DFT results

r²SCAN run on rhombohedral Li4RuH6 (space group No. 167) (remark: without LO-TO splitting) finished: maximum zone-center phonon frequency (no LO-TO splitting) = 1846 1/cm
r²SCAN run on monoclinic SrCu2Sn2 (space group No. 12) finished: average volume per atom = 22 A^3/atom